{"formula": "Rh2MgCaN2", "sg": "P4/mmm", "xc": "SG4", "cell volume (6 atoms) [Å³]": 84.42, "volume per atom [Å³]": 14.07}
{"formula": "Cr2MoTaC2", "sg": "Pm", "xc": "HSE06", "unit cell volume [Å³]": 67.43, "number of formula units Z": 1, "volume per atom [Å³]": 11.24}
{"formula": "NiIr2Fe", "sg": "P-6m2", "xc": "PBE", "unit cell volume (Z = 1) [Å³]": 51.98}
{"formula": "antiperovskite CdCNi3", "sg": "Pm-3m", "xc": "MACE-MPA-0 (machine-learned potential)", "cell volume V [Å³]": 57.34, "number of formula units Z": 1, "volume per atom [Å³]": 11.47}
{"formula": "TaSiC2", "sg": "P6_3mc", "xc": "MACE-MPA-0 (machine-learned potential)", "unit cell volume [Å³]": 99.79, "number of formula units Z": 2}
{"formula": "ZnRh2Hf", "sg": "Immm", "xc": "PBEsol", "volume of the unit cell [Å³]": 119.0, "number of atoms in the cell": 8}
{"formula": "PbNi5Nd2", "sg": "Cmcm", "xc": "PBE", "cell volume [Å³]": 577.9, "number of atoms in the cell": 32}
{"formula": "BiLi7Se2", "sg": "Immm", "xc": "r2SCAN", "unit cell volume [Å³]": 372.6, "number of atoms in the cell": 20}
{"formula": "FeNi", "sg": "R-3m", "xc": "PET-OMat-S (machine-learned potential)", "volume of the unit cell (hexagonal axes, 6 atoms) [Å³]": 67.31, "volume per atom [Å³]": 11.22}
{"formula": "Al5PdIr4", "sg": "P4/mmm", "xc": "r2SCAN", "volume of the conventional unit cell (10 atoms) [Å³]": 136.0, "volume per atom [Å³]": 13.60}
{"formula": "Ni3Zr", "sg": "R-3m", "xc": "PBE", "volume of the conventional unit cell (hexagonal axes, Z = 12) [Å³]": 633.1}
{"formula": "ZnCdTe2", "sg": "P-4m2", "xc": "PBEsol", "conventional cell volume [Å³]": 122.8, "number of atoms in the cell": 4}
{"formula": "Ruddlesden-Popper Sr2TiO4", "sg": "I4/mmm", "xc": "r2SCAN", "cell volume [Å³]": 191.3, "number of formula units Z": 2}
{"formula": "RuNbN2", "sg": "P-6m2", "xc": "r2SCAN", "cell volume V [Å³]": 42.03, "number of formula units Z": 1, "volume per atom [Å³]": 10.51}
{"formula": "CrV5Ta4Ge2", "sg": "Amm2", "xc": "r2SCAN", "volume of the unit cell [Å³]": 354.5, "number of formula units Z": 2, "volume per atom [Å³]": 14.77}
{"formula": "V2AlO4", "sg": "Cm", "xc": "r²SCAN+U", "unit cell volume [Å³]": 565.0, "number of formula units Z": 8, "volume per atom [Å³]": 10.09}
{"formula": "AlScYN3", "sg": "C2/m", "xc": "MS2", "cell volume V [Å³]": 281.4, "number of formula units Z": 4}
{"formula": "TaFeTe3", "sg": "P2_1/m", "xc": "r²SCAN+D3(BJ)", "conventional cell volume [Å³]": 259.0, "number of formula units Z": 2, "volume per atom [Å³]": 25.90}
{"formula": "PuAc2TlO8", "sg": "P2/m", "xc": "r2SCAN", "volume of the conventional unit cell (12 atoms) [Å³]": 193.4, "volume per atom [Å³]": 16.12}
{"formula": "MgSnSe2", "sg": "P-6m2", "xc": "rev-vdW-DF2", "unit cell volume (Z = 2) [Å³]": 265.7}
{"formula": "Cd3Mg2Te5", "sg": "R-3m", "xc": "r²SCAN+SOC", "cell volume (hexagonal axes, 30 atoms) [Å³]": 824.7}
{"formula": "Bi4TeSO12", "sg": "C222", "xc": "PBEsol", "unit cell volume (Z = 2) [Å³]": 500.4}
{"formula": "Pt3Te2", "sg": "R32", "xc": "LDA", "unit-cell volume (hexagonal axes) [Å³]": 308.1, "number of atoms in the cell": 15}
{"formula": "Zn2Ag2Li2GeSiO8", "sg": "P2_1", "xc": "HSE06", "volume of the unit cell [Å³]": 388.5, "number of formula units Z": 2}
{"formula": "CsZnScS3", "sg": "Cmcm", "xc": "r²SCAN+rVV10", "unit cell volume [Å³]": 590.4, "number of atoms in the cell": 24}
{"formula": "CoMnP", "sg": "Pnma", "xc": "PBE", "unit cell volume [Å³]": 135.2, "number of formula units Z": 4}
{"formula": "TaTiSi2C4", "sg": "P3m1", "xc": "r2SCAN", "volume of the unit cell (8 atoms) [Å³]": 96.22}
{"formula": "IrRhHfLu", "sg": "F-43m", "xc": "LDA", "cell volume V (Z = 4) [Å³]": 272.6, "volume per atom [Å³]": 17.04}
{"formula": "Cu2SmLiP2", "sg": "P-3m1", "xc": "r2SCAN", "unit-cell volume [Å³]": 92.10, "number of atoms in the cell": 6, "volume per atom [Å³]": 15.35}
{"formula": "Al2B2N3P", "sg": "Cm", "xc": "PBE", "unit cell volume [Å³]": 184.9, "number of atoms in the cell": 16, "volume per atom [Å³]": 11.56}
{"formula": "SnAuPd", "sg": "I4mm", "xc": "SevenNet-0 (machine-learned potential)", "volume of the conventional unit cell (Z = 2) [Å³]": 112.5}
{"formula": "MgGeTi2O6", "sg": "R3", "xc": "rev-vdW-DF2", "cell volume V (hexagonal axes) [Å³]": 331.8, "number of atoms in the cell": 30, "volume per atom [Å³]": 11.06}